First-principles data

UH2Cl2 (R-3m) by r²SCAN+rVV10 => magnitude of CQ(Cl) 2.38 MHz, Cl NQR frequency ν_NQR (highest line) 1.20 MHz